First-principles data

formula; symmetry; theory; result
La2Rh4Sb3Zn; P-4m2; r²SCAN; "partial DOS of La 5d states at E_F per eV and La atom 0.60; partial DOS of La 4f states at E_F per eV and La atom 0.076; partial DOS of Rh 4d states at E_F per eV and Rh atom 0.53; partial DOS of Zn 3d states at E_F per eV and Zn atom 0.011; partial DOS of Sb 5s states at E_F per eV and Sb atom 0.019; partial DOS of Sb 5p states at E_F per eV and Sb atom 0.31"
GaNdPd; Pnma; r²SCAN; "partial DOS of Nd 5d states at E_F per eV and Nd atom 0.71; partial DOS of Pd 4d states at E_F per eV and Pd atom 0.17; partial DOS of Ga 4s states at E_F per eV and Ga atom 0.043; partial DOS of Ga 4p states at E_F per eV and Ga atom 0.64"
Ni3SnY4; Pmm2; r²SCAN; "partial DOS of Y 4d states at E_F per eV and Y atom 0.86; partial DOS of Ni 3d states at E_F per eV and Ni atom 0.37; partial DOS of Sn 5s states at E_F per eV and Sn atom 0.027; partial DOS of Sn 5p states at E_F per eV and Sn atom 0.51"
LaCoIr; C2/m; r²SCAN; "partial DOS of La 5d states at E_F per eV and La atom 0.23; partial DOS of La 4f states at E_F per eV and La atom 0.044; partial DOS of Co 3d states at E_F per eV and Co atom 0.59; partial DOS of Ir 5d states at E_F per eV and Ir atom 0.38"
Cu4Ge2Sr; Cmmm; r²SCAN; "partial DOS of Sr 4d states at E_F per eV and Sr atom 0.36; partial DOS of Cu 3d states at E_F per eV and Cu atom 0.11; partial DOS of Ge 4s states at E_F per eV and Ge atom 0.047; partial DOS of Ge 4p states at E_F per eV and Ge atom 0.43"
Co8GeMn4Si3; R-3m; r²SCAN; "partial DOS of Mn 3d states at E_F per eV and Mn atom 0.32; partial DOS of Co 3d states at E_F per eV and Co atom 0.25; partial DOS of Ge 4s states at E_F per eV and Ge atom 0.021; partial DOS of Ge 4p states at E_F per eV and Ge atom 0.15; partial DOS of Si 3p states at E_F per eV and Si atom 0.15"
Ca2LaS4Sc; P2/m; r²SCAN; "partial DOS of Ca 3d states at E_F per eV and Ca atom 0.26; partial DOS of La 5d states at E_F per eV and La atom 0.83; partial DOS of La 4f states at E_F per eV and La atom 0.15; partial DOS of Sc 3d states at E_F per eV and Sc atom 1.48; partial DOS of S 3p states at E_F per eV and S atom 0.058"
Lu5Rh4Ge10; P4/mbm; r²SCAN; "partial DOS of Lu 5d states at E_F per eV and Lu atom 0.39; partial DOS of Lu 4f states at E_F per eV and Lu atom 0.003; partial DOS of Rh 4d states at E_F per eV and Rh atom 0.37; partial DOS of Ge 4s states at E_F per eV and Ge atom 0.034; partial DOS of Ge 4p states at E_F per eV and Ge atom 0.23"
Ba2MgIn3; Fmmm; r²SCAN; "partial DOS of Ba 5d states at E_F per eV and Ba atom 0.45; partial DOS of In 5s states at E_F per eV and In atom 0.008; partial DOS of In 5p states at E_F per eV and In atom 0.39"
RhSm3; Pnma; r²SCAN; "partial DOS of Sm 5d states at E_F per eV and Sm atom 1.00; partial DOS of Rh 4d states at E_F per eV and Rh atom 0.27"
MnRu5V2; I4/mmm; r²SCAN; "partial DOS of V 3d states at E_F per eV and V atom 1.07; partial DOS of Mn 3d states at E_F per eV and Mn atom 0.81; partial DOS of Ru 4d states at E_F per eV and Ru atom 1.08"
K2Pa2Se6U; C2/m; r2SCAN+rVV10; "partial DOS of Pa 6d states at E_F per eV and Pa atom 0.28; partial DOS of Pa 5f states at E_F per eV and Pa atom 0.74; partial DOS of U 6d states at E_F per eV and U atom 0.14; partial DOS of U 5f states at E_F per eV and U atom 0.10; partial DOS of Se 4p states at E_F per eV and Se atom 0.021"
FeNi2; Cmcm; r²SCAN; "partial DOS of Fe 3d states at E_F per eV and Fe atom 0.64; partial DOS of Ni 3d states at E_F per eV and Ni atom 0.44"
BiIn6Mg2; C2/m; r²SCAN; "partial DOS of In 5s states at E_F per eV and In atom 0.14; partial DOS of In 5p states at E_F per eV and In atom 0.34; partial DOS of Bi 6s states at E_F per eV and Bi atom 0.037; partial DOS of Bi 6p states at E_F per eV and Bi atom 0.50"
B2Nb2Ru5Sc; Cmmm; r²SCAN; "partial DOS of Sc 3d states at E_F per eV and Sc atom 0.27; partial DOS of Nb 4d states at E_F per eV and Nb atom 0.45; partial DOS of Ru 4d states at E_F per eV and Ru atom 0.39; partial DOS of B 2p states at E_F per eV and B atom 0.14"
Fe3P2Pd; Pmc2_1; r²SCAN; "partial DOS of Fe 3d states at E_F per eV and Fe atom 0.36; partial DOS of Pd 4d states at E_F per eV and Pd atom 0.12; partial DOS of P 3p states at E_F per eV and P atom 0.076"
YNi8Si3; C2/c; r²SCAN; "partial DOS of Y 4d states at E_F per eV and Y atom 0.46; partial DOS of Ni 3d states at E_F per eV and Ni atom 0.73; partial DOS of Si 3p states at E_F per eV and Si atom 0.37"
InMgSm; P-62m; r²SCAN; "partial DOS of Sm 5d states at E_F per eV and Sm atom 0.26; partial DOS of In 5s states at E_F per eV and In atom 0.001; partial DOS of In 5p states at E_F per eV and In atom 0.084"
AcEuPd4; F-43m; r²SCAN; "partial DOS of Eu 5d states at E_F per eV and Eu atom 0.43; partial DOS of Eu 4f states at E_F per eV and Eu atom 0.57; partial DOS of Ac 6d states at E_F per eV and Ac atom 0.66; partial DOS of Ac 5f states at E_F per eV and Ac atom 0.077; partial DOS of Pd 4d states at E_F per eV and Pd atom 0.26"
Ga6Rh4Sr; P-6m2; r²SCAN; "partial DOS of Sr 4d states at E_F per eV and Sr atom 0.38; partial DOS of Rh 4d states at E_F per eV and Rh atom 0.50; partial DOS of Ga 4s states at E_F per eV and Ga atom 0.065; partial DOS of Ga 4p states at E_F per eV and Ga atom 0.34"
Sc5Ru4Pd; P4/mmm; r²SCAN; "partial DOS of Sc 3d states at E_F per eV and Sc atom 0.41; partial DOS of Ru 4d states at E_F per eV and Ru atom 0.40; partial DOS of Pd 4d states at E_F per eV and Pd atom 0.090"
Ba2Bi3In; Pnma; r2SCAN+rVV10; "partial DOS of Ba 5d states at E_F per eV and Ba atom 0.17; partial DOS of In 5s states at E_F per eV and In atom 0.078; partial DOS of In 5p states at E_F per eV and In atom 0.18; partial DOS of Bi 6s states at E_F per eV and Bi atom 0.020; partial DOS of Bi 6p states at E_F per eV and Bi atom 0.30"
Mo2Nb2W3; R-3m; r²SCAN; "partial DOS of Nb 4d states at E_F per eV and Nb atom 0.39; partial DOS of W 5d states at E_F per eV and W atom 0.33; partial DOS of Mo 4d states at E_F per eV and Mo atom 0.33"
AuGe2S2; C2/m; r2SCAN+rVV10; "partial DOS of Au 5d states at E_F per eV and Au atom 0.16; partial DOS of Ge 4s states at E_F per eV and Ge atom 0.12; partial DOS of Ge 4p states at E_F per eV and Ge atom 0.22; partial DOS of S 3p states at E_F per eV and S atom 0.21"
Mn2AsP; Pmma; r²SCAN; "partial DOS of Mn 3d states at E_F per eV and Mn atom 0.46; partial DOS of As 4s states at E_F per eV and As atom 0.030; partial DOS of As 4p states at E_F per eV and As atom 0.30; partial DOS of P 3p states at E_F per eV and P atom 0.30"
Co7La12Zr; R-3; r²SCAN; "partial DOS of La 5d states at E_F per eV and La atom 0.95; partial DOS of La 4f states at E_F per eV and La atom 0.096; partial DOS of Zr 4d states at E_F per eV and Zr atom 0.96; partial DOS of Co 3d states at E_F per eV and Co atom 0.45"
SrPtGa; P63/mmc; r²SCAN; "partial DOS of Sr 4d states at E_F per eV and Sr atom 0.42; partial DOS of Pt 5d states at E_F per eV and Pt atom 0.25; partial DOS of Ga 4s states at E_F per eV and Ga atom 0.063; partial DOS of Ga 4p states at E_F per eV and Ga atom 0.78"
CaGeRh2Si; I4mm; r²SCAN; "partial DOS of Ca 3d states at E_F per eV and Ca atom 0.21; partial DOS of Rh 4d states at E_F per eV and Rh atom 0.26; partial DOS of Ge 4s states at E_F per eV and Ge atom 0.030; partial DOS of Ge 4p states at E_F per eV and Ge atom 0.23; partial DOS of Si 3p states at E_F per eV and Si atom 0.18"
MnNi3Rh4; Pmma; r²SCAN; "partial DOS of Mn 3d states at E_F per eV and Mn atom 0.42; partial DOS of Ni 3d states at E_F per eV and Ni atom 1.09; partial DOS of Rh 4d states at E_F per eV and Rh atom 0.98"
Pd3Sc4Zn2; C2/m; r²SCAN; "partial DOS of Sc 3d states at E_F per eV and Sc atom 0.75; partial DOS of Pd 4d states at E_F per eV and Pd atom 0.12; partial DOS of Zn 3d states at E_F per eV and Zn atom 0.009"
Pd8Sn; I4/mmm; r²SCAN; "partial DOS of Pd 4d states at E_F per eV and Pd atom 1.00; partial DOS of Sn 5s states at E_F per eV and Sn atom 0.12; partial DOS of Sn 5p states at E_F per eV and Sn atom 0.18"
LaRh2Sn2; I4/mmm; r²SCAN; "partial DOS of La 5d states at E_F per eV and La atom 0.82; partial DOS of La 4f states at E_F per eV and La atom 0.091; partial DOS of Rh 4d states at E_F per eV and Rh atom 0.63; partial DOS of Sn 5s states at E_F per eV and Sn atom 0.027; partial DOS of Sn 5p states at E_F per eV and Sn atom 0.33"